Simulation summary

Q: What does DFT-r2SCAN give for Mg₄Zn₃HgF₈ in R3̄m, No. 166 (remark: doubtful: the cell and its end members may not have kept one structure)?
A: The ΔH_mix relative to MgHgF₂ (R3̄m) and MgZnF₂ (R3̄m) is -0.528 meV atom⁻¹.